Simulation summary

tetragonal Ca2CuFeO3S (P4/nmm, tetragonal), (001) facet, terminated by a half-occupied layer of Cu over S, from the bulk band edges / r²SCAN / surface electron affinity: 4.1 eV
tetragonal BaMg2PtAl (P4/mmm, tetragonal) / r²SCAN / interband ε2 (3 eV): 15 / interband ε2 (5 eV): 4.2
tetragonal Nb3VMn4 (P4/mmm, tetragonal) / r²SCAN / elastic constant (C11): 314 GPa / elastic constant (C12): 80.0 GPa / elastic constant (C13): 102 GPa / elastic constant (C33): 161 GPa / elastic constant (C44): 77.8 GPa / elastic constant (C66): 67.1 GPa
monoclinic Ba2SiSe2S2 (P21/m, monoclinic) / r2SCAN and r2SCAN+rVV10 / highest polar longitudinal frequency: 547 cm-1
monoclinic NaInAs (C2/m, monoclinic) / r2SCAN+rVV10 shifted to the HSE06 gap / refractive index at long wavelengths: 3.23 / electronic permittivity: 10.4 / refractive index at 589 nm: 3.82 / birefringence at long wavelengths: 0.303 / birefringence at 589 nm: 0.526 / onset of direct absorption at 1 per μm: 0.98 eV
tetragonal Mn5B3 (I4/mcm, tetragonal), (102) facet / r²SCAN / surface energy: 2.4 J/m²
tetragonal Nb5Te4(110) covered by monoclinic Pd5B2(100) / r2SCAN+rVV10 / work of separation: 1.71 J/m² / shortest distance across: 2.50 Å / contact potential: 0.56 eV
trigonal ZrNb2MoN4 (P3m1, trigonal), neutral zirconium monovacancy, 32-atom supercell, referenced to the pure elements / PBEsol / formation energy: 1.3 eV
orthorhombic Zr2Ga3Al3 (Pmmm, orthorhombic) / r²SCAN / mean Bader basin volume (Zr): 15.6 Å³ / mean Bader basin volume (Ga): 19.6 Å³ / mean Bader basin volume (Al): 15.3 Å³
hexagonal TlMo3Te3 (P63/m, hexagonal), (10-10) facet / PBEsol / surface energy: 0.1 J/m²
orthorhombic Pd5Zn3 (Cmmm, orthorhombic) / r²SCAN / interband ε2 (3 eV): 10 / interband ε2 (5 eV): 5.2
tetragonal ScFeCo2C (P4/mmm, tetragonal) / PBEsol+DMFT / largest lasting moment of a d shell in the paramagnet: 0.542 μB / largest instantaneous moment of a d shell: 1.785 μB
rhombohedral Sr2NiGe (R3m, rhombohedral) / r2SCAN+rVV10 / width of hyperbolic range: 0.26 eV / mean interband ε2 from 800 to 2500 nm: 25
Zn2Au3TaO6 (C2/m) / r²SCAN / magnetic moment: 0.0 μB per atom
monoclinic Mg2ZrS2O2 (Cm, monoclinic) / r²SCAN / mean distance from O to its 4 nearest neighbours: 2.210 Å / mean distance from S to its 4 nearest neighbours: 2.493 Å
Heusler ScPd2Al / r²SCAN / phonon energy below which half of the resistivity at 77 K lies: 7.5 meV
Zr4TiRuN6 (Amm2) / r²SCAN / volume: 12 Å³ per atom
rhombohedral SrIrZnGa (R3m, rhombohedral) / PBEsol (remark: without LO-TO splitting) / highest zone-center phonon: 228 cm⁻¹
trigonal PtIr2 (P-3m1, trigonal) / PET-OMAD-S (machine-learned potential) / formation energy: 0.0 eV per atom
NbCoGa (P63/mmc) / r²SCAN / mean Bader charge (Nb): 0.94 e / mean Bader charge (Co): -0.53 e / mean Bader charge (Ga): -0.42 e
ZrP2O7 (Pnnm), Ta on Zr's site, in the growth that favours it most / r2SCAN with HSE06 band edges (remark: further charges may be stable; The perfect crystal gains by a distortion that a defect or a carrier set off in another calculation, so it is probably unstable at 0 K, and these numbers are for the undistorted form) / formation energy with Fermi level at valence band top (charge +1): -3.19 eV / formation energy with Fermi level at valence band top (charge 0): 1.56 eV
hexagonal LaAl3C3 (P63/mmc, hexagonal) / r²SCAN / formation energy: -0.3 eV per atom
orthorhombic Sr4Pd5ZnP6 (Immm, orthorhombic) / r²SCAN / mean Bader basin volume (Sr): 17.3 Å³ / mean Bader basin volume (Pd): 20.1 Å³ / mean Bader basin volume (Zn): 14.3 Å³ / mean Bader basin volume (P): 20.5 Å³
cubic BaO(100) covered by tetragonal ZrO2(001) / r2SCAN+rVV10 / work of separation: 0.37 J/m² / shortest distance across: 2.90 Å / interface dipole: 0.66 eV
monoclinic Ca3Zn2Al4 (C2/m, monoclinic) / r²SCAN / theoretical band gap: 0.0 eV
rhombohedral CdHgZn2S4 (R3m, rhombohedral) / r²SCAN / electron effective mass: 0.14 electron masses
tetragonal TeO2(100) covered by rhombohedral HgIn(01-12) / r2SCAN+rVV10 / shortest distance across: 2.15 Å / interface dipole: -0.0685 eV
Ni5Al3 (Cmmm), +2% biaxial strain in the (100) plane / OFR2 / density of states within about 0.2 eV of the Fermi level: 0.525 states/eV per atom / energy relative to the unstrained cell: 4.480 meV/atom / mean in-plane stress, positive in tension: 2.531 GPa
orthorhombic V3WCN2 (Imm2, orthorhombic), lattice fixed to that of Nb3WCN2 / PBEsol / reflectance at 589 nm: 62.38 % / refractive index at 589 nm: 2.644 / extinction coefficient at 589 nm: 3.852 / refractive index at 193 nm: 1.605 / extinction coefficient at 193 nm: 2.036
orthorhombic RuB2, substitutional indium impurity at the ruthenium site, on 1 of 8 sublattice sites / r²SCAN / density of states within about 0.4 eV of the Fermi level: 0.278 states/eV per atom
monoclinic Mg2SnSiN4 (Pc, monoclinic) / r²SCAN / magnetic moment: 0.0 μB per atom
WPd2Cu (P4/mmm) / r²SCAN / interband ε2 (0.5 eV): 68 / interband ε2 (0.75 eV): 54 / interband ε2 (1 eV): 41 / interband ε2 (1.25 eV): 32 / interband ε2 (1.5 eV): 30 / interband ε2 (2 eV): 27